Computed values

Formula, Symmetry, Functional, Remark, Result
CuPt-ordered Ga2AsSb, "R3m, rhombohedral", PET-MAD-S 1.6 (machine-learned potential), -, conventional cell volume (hexagonal axes) 310.1 Å³; number of formula units Z 3
CsPuF5, C2/c, DFT-r2SCAN, -, conventional cell volume (Z = 4) 747.0 Å³
tetragonal ordered Sc2TiMg0.5Zn0.5N, "I4/mmm, tetragonal", DFT-HSE06, -, conventional cell volume 325.1 Å³; number of atoms in the cell 20; volume per atom 16.26 Å³
rhombohedral W3NbS8, "R-3m, rhombohedral", rVV10, -, conventional cell volume (hexagonal axes) 685.7 Å³; number of formula units Z 3; volume per atom 19.05 Å³
tetragonal IrLaCa4, "I4/m, tetragonal", DFT-PBEsol, -, conventional cell volume 430.3 Å³; number of formula units Z 2; volume per atom 35.86 Å³
orthorhombic Sc8AsP5S2, "Immm, orthorhombic", DFT-PBEsol, -, conventional cell volume (Z = 2) 577.4 Å³
hexagonal CaKCO3F, "P-6m2, hexagonal", DFT-PBEsol, -, conventional cell volume 99.18 Å³; number of formula units Z 1; volume per atom 14.17 Å³
hexagonal Ca3NSb, "P6_3/mmc, hexagonal", DFT (LDA), -, conventional cell volume (10 atoms) 227.2 Å³
C15 Mo2Zr, "Fd-3m, cubic", DFT-r2SCAN, -, conventional cell volume (24 atoms) 437.6 Å³; volume per atom 18.23 Å³
monoclinic In2RbCsBr6, "Cm, monoclinic", DFT-r2SCAN, -, conventional cell volume 864.5 Å³; number of formula units Z 2
rhombohedral Pd2Ca3C12, "R-3m, rhombohedral", DFT-r2SCAN, -, "conventional cell volume (hexagonal axes, Z = 3) 626.8 Å³; volume per atom 12.29 Å³"
rhombohedral LaAlO3, R-3c, "r2SCAN, at 300 K with vibrations", -, conventional cell volume (hexagonal axes) 331.2 Å³; number of atoms in the cell 30; volume per atom 11.04 Å³
monoclinic TcAgF7, "C2/c, monoclinic", r2SCAN+rVV10, -, conventional cell volume (Z = 4) 566.6 Å³
Zr8Si3Ge, P422, TM, -, conventional cell volume 231.1 Å³; number of atoms in the cell 12
monoclinic Fe2AgSbTe4, "C2, monoclinic", DFT-r2SCAN, -, conventional cell volume (16 atoms) 509.7 Å³; volume per atom 31.86 Å³
Cd4Cl3FAt4, I-42m, PET-MAD-S 1.6+D3(BJ) (machine-learned potential), -, conventional cell volume 677.1 Å³; number of formula units Z 2
tetragonal IrFe2Zr3, "P4/mmm, tetragonal", PET-OMat-S (machine-learned potential), -, conventional cell volume (Z = 1) 100.3 Å³
K3CuZn2As3, P-62m, r2SCAN+rVV10, -, conventional cell volume 228.5 Å³; number of atoms in the cell 9
Mn4Fe2GeSi, P-4m2, DFT-PBEsol, doubtful, conventional cell volume (8 atoms) 87.05 Å³; volume per atom 10.88 Å³
tetragonal FeCoBi2O6, "I4mm, tetragonal", r2SCAN+U, -, conventional cell volume 264.4 Å³; number of formula units Z 2
hexagonal Gd2CBr, "P6_3/mmc, hexagonal", r2SCAN+rVV10, -, conventional cell volume (8 atoms) 169.7 Å³
NiPdAl4O8, F-43m, DFT-PBEsol, -, conventional cell volume (Z = 4) 552.6 Å³; volume per atom 9.868 Å³
orthorhombic Nb2Hf2CN, "Cmmm, orthorhombic", r2SCAN+SOC, -, conventional cell volume (Z = 2) 177.7 Å³; volume per atom 14.81 Å³
orthorhombic MgBa, "Imma, orthorhombic", DFT-PBEsol, -, conventional cell volume 308.7 Å³; number of formula units Z 4
GaBr3, P21/c, OFR2, -, conventional cell volume (Z = 4) 511.8 Å³
TaCoCuAl, P4mm, PET-OMat-S (machine-learned potential), -, conventional cell volume 53.80 Å³; number of atoms in the cell 4
hexagonal sodium tetrasilicate, "P6_3/m, hexagonal", r2SCAN+rVV10, -, conventional cell volume 333.0 Å³; number of atoms in the cell 30; volume per atom 11.10 Å³
monoclinic MgCu2SiSe2S2, "C2, monoclinic", r2SCANh, -, conventional cell volume 322.9 Å³; number of atoms in the cell 16; volume per atom 20.18 Å³
stannite Cu2HgGeTe4, I-42m, DFT-PBEsol, -, conventional cell volume (16 atoms) 447.4 Å³; volume per atom 27.96 Å³
orthorhombic TaHfSi4, "F222, orthorhombic", PET-OMat-S (machine-learned potential), -, conventional cell volume (Z = 4) 370.2 Å³
MgCe6Sn, P4/mmm, MS0, doubtful, conventional cell volume (Z = 1) 220.6 Å³
monoclinic Cr2ScLiO8, "C2/m, monoclinic", r2SCAN+U, -, conventional cell volume (24 atoms) 301.7 Å³